DFT results

cubic MnCoNiGa in #216
functional: DFT-r2SCAN
volume of the conventional unit cell: 189.0 Å³
number of formula units Z: 4
volume per atom: 11.81 Å³

orthorhombic Cu₂CoSn in #63
functional: SevenNet-0 (machine-learned potential)
volume of the conventional unit cell (Z = 4): 222.1 Å³

orthorhombic ZrNiSi in #44
functional: PET-OMat-S (machine-learned potential)
volume of the conventional unit cell (12 atoms): 181.5 Å³

orthorhombic Sc₂PBr₂Cl in #47
functional: PET-MAD-S 1.6 (machine-learned potential)
volume of the conventional unit cell (6 atoms): 148.8 Å³

tetragonal GaAlSe₃ in #141
functional: r2SCAN+rVV10
volume of the conventional unit cell: 1994 Å³
number of formula units Z: 16

trigonal IrGe₄ in #152
functional: DFT-HSE06
volume of the conventional unit cell: 260.6 Å³
number of atoms in the cell: 15
volume per atom: 17.37 Å³

Ce2NCl3 in Ibam
functional: r2SCAN+U
volume of the conventional unit cell (24 atoms): 577.9 Å³
volume per atom: 24.08 Å³

orthorhombic WMoSe₄ in #51
functional: r2SCAN+rVV10
volume of the conventional unit cell: 248.0 Å³
number of formula units Z: 2

tetragonal ordered AlSb₀.₅As₀.₅ in #123
functional: OFR2
volume of the conventional unit cell: 83.03 Å³
number of atoms in the cell: 4

tetragonal CaFe₂Al₃ in #123
functional: MACE-MPA-0 (machine-learned potential)
volume of the conventional unit cell: 94.01 Å³
number of atoms in the cell: 6
volume per atom: 15.67 Å³

rhombohedral MoNi in #166
functional: EAM (force field)
volume of the conventional unit cell (hexagonal axes, 6 atoms): 85.16 Å³
volume per atom: 14.19 Å³

monoclinic Co₂SiGe in #8
functional: DFT-r2SCAN
volume of the conventional unit cell: 195.3 Å³
number of formula units Z: 4

ε-indium monoselenide
functional: SevenNet-0+D3(BJ) (machine-learned potential)
volume of the conventional unit cell (8 atoms): 237.8 Å³

monoclinic Ni₂GaSnAl in #8
functional: r2SCAN+rVV10
volume of the conventional unit cell: 147.2 Å³
number of atoms in the cell: 10

rhombohedral KLi₂As in #160
functional: PET-OMat-S+D3(BJ) (machine-learned potential)
volume of the conventional unit cell (hexagonal axes, Z = 3): 289.2 Å³

Ag2Zn in P-62m
functional: DFT-r2SCAN
volume of the conventional unit cell (9 atoms): 145.3 Å³
volume per atom: 16.14 Å³

rhombohedral BaCu₂Al in #166
functional: LAK
volume of the conventional unit cell (hexagonal axes): 286.8 Å³
number of atoms in the cell: 12

CaPtAuAl2 in Fmm2
functional: PET-MAD-S 1.6 (machine-learned potential)
volume of the conventional unit cell: 392.3 Å³
number of formula units Z: 4

monoclinic Mg₄Ni₂Sn₅ in #10
functional: DFT-r2SCAN
volume of the conventional unit cell (Z = 1): 228.8 Å³

Ti3RuAg4 in P4/mmm
functional: DFT-r2SCAN
volume of the conventional unit cell (Z = 1): 130.1 Å³
volume per atom: 16.26 Å³

monoclinic ZnSnS in #12
functional: r2SCAN+rVV10
volume of the conventional unit cell: 2166 Å³
number of formula units Z: 32
volume per atom: 22.56 Å³

orthorhombic TiNbAl₂ in #47
functional: TPSS
volume of the conventional unit cell: 65.01 Å³
number of formula units Z: 1
volume per atom: 16.25 Å³

tetragonal Cs₂CaMgSb₂ in #115
functional: DFT-PBEsol
volume of the conventional unit cell (Z = 1): 230.8 Å³
volume per atom: 38.46 Å³

tetragonal zinc cyanamide (ZnCN₂) in #122
functional: DFT-HSE06
volume of the conventional unit cell: 430.1 Å³
number of atoms in the cell: 32

monoclinic InFeTa₂O₈ in #8
functional: DFT-r2SCAN
volume of the conventional unit cell: 326.3 Å³
number of formula units Z: 2

rock-salt CdS in Fm-3m
functional: DFT-r2SCAN
volume of the conventional unit cell (8 atoms): 162.2 Å³

orthorhombic SrZnF₄ in #36
functional: DFT-r2SCAN
volume of the conventional unit cell: 328.0 Å³
number of formula units Z: 4

monoclinic Be₂Si₂P₃As in #5
functional: DFT-HSE06
volume of the conventional unit cell: 273.0 Å³
number of formula units Z: 2

hexagonal NbMnP in #189
functional: DFT-r2SCAN
volume of the conventional unit cell: 122.5 Å³
number of atoms in the cell: 9

tetragonal niobium phosphide (NbP) in #109
functional: RPBE
volume of the conventional unit cell: 130.1 Å³
number of atoms in the cell: 8

Zr4MoC4 in I4/m
functional: DFT-r2SCAN
volume of the conventional unit cell (Z = 2): 247.2 Å³
volume per atom: 13.73 Å³

cubic MnZn in #221
functional: MS2
volume of the conventional unit cell (2 atoms): 25.57 Å³